Simulation summary

rhombohedral manganese iron tantalum oxide Mn2FeTaO6 (R3), neutral vacant Fe site (VFe), simulation box of 40 atoms | MS-B86bl | total spin moment per cell 16 μ_B | largest local spin magnetic moment μ_spin 4.469 μ_B
tetragonal cadmium zinc lead selenide CdZnPbSe4 (I-4) | r²SCAN | harmonic average of the effective mass of holes over crystal directions 0.210 m_0